TiNiCu (space group I4mm)
functional: r²SCAN
average DOS within approximately ±0.2 eV of the Fermi level: 0.422 states/eV per atom
average band velocity magnitude at E$_F$: 3.876 10⁵ m/s
polarization-averaged intraband plasma energy: 3.902 eV
in-plane Drude plasma frequency: 4.194 eV
Drude plasma energy ħω_p along the c axis: 3.242 eV
orientation-averaged ρλ product: 14.10 10⁻¹⁶ Ω m²

Sc$_2$FeAuC (space group P4/mmm)
functional: r²SCAN
closest Fe–C contact distance: 1.85 Å
closest Sc–C contact distance: 2.29 Å
closest Sc–Au contact distance: 2.95 Å

γ-In$_2$S$_3$
functional: r2SCAN+rVV10
interlayer slip barrier per unit area: 1.98 meV/Å^2

Hg$_3$PaCl$_6$ (space group C2/m)
functional: r2SCAN+rVV10
average Bader volume per Hg atom: 32.1 Å³
average Bader volume per Pa atom: 17.6 Å³
average Bader volume per Cl atom: 33.0 Å³

Ru$_2$As$_3$P (space group Pm)
functional: r²SCAN
density of states effective mass for electrons: 1.4 m0
effective density of states at the conduction band edge at 300 K: 4.3e+19 cm⁻³
ΔE to next CB: 0.29 eV
valence-band hole effective mass: 0.32 m0
m$_h$* (DOS): 0.53 m0
VB effective density of states at 300 K: 9.8e+18 cm⁻³

NbIr5 (space group Cmmm)
functional: GGA-PBEsol
K$_0$: 353 GPa

C$_{14}$H$_{14}$Cl$_2$N$_2$O$_4$Zn (space group C2/c)
functional: r2SCAN+rVV10
E above hull: 160 meV/atom
E$_{coh}$ per atom: 4.90 eV/atom
calculated density: 1.71 g cm⁻³

Sr$_5$In$_4$Al (space group P4/mmm)
functional: r²SCAN
width of the hyperbolic region: 0.00 eV
mean imaginary part of the interband dielectric function from 800 to 2500 nm: 15

NbOICl$_2$ (space group C2)
functional: r2SCAN+rVV10
heat of formation: -1.72 eV/atom

Sc$_3$AuAl$_3$Ge$_2$ (space group P$\bar{6}$2m)
functional: r²SCAN
shear elastic modulus: 53.2 GPa
tensile modulus: 136 GPa
negative ratio of transverse to axial strain: 0.28
calculated density: 5.76 g cm⁻³
inverse volume compressibility: 103 GPa
A$_U$: 0.47

L12 Cu$_3$Al, (100) face, terminated by 2 Cu, with CuAl beneath
functional: r²SCAN
work function φ: 4.37 eV

C$_7$H$_{11}$MnN$_2$O$_4$P (space group P2$_1$)
functional: r2SCAN+rVV10
largest sphere-integrated spin magnetisation: 4.14 μ_B
average spin splitting in the highest 1 eV of occupied states: 0.002 eV
mean spin splitting ⟨ΔE$_s$⟩ of the empty bands (lowest 1 eV): 0.00 eV
altermagnetic stabilisation energy, min E$_{other}$ − min E$_{AM}$: 0.0 meV per magnetic atom